{"compound": "La₅Se₅S₂", "space_group": "C2/m", "method": "r2SCAN+rVV10", "principal EFG component V_zz at the S site [×10²¹ V/m²]": -1.78, "η of the EFG at S": 0.07, "abs(C_Q) for S [MHz]": 2.98, "highest NQR transition frequency for S [MHz]": 1.49}